DFT results

Within HSE06 hybrid DFT, Sr3MgPbSn (space group Pmc21) is found to have a calculated band gap of 0.20 eV.

Within HSE06 hybrid DFT, monoclinic Li5Ni3O8 (space group Cm, no. 8) is found to have a calculated band gap of 2.20 eV.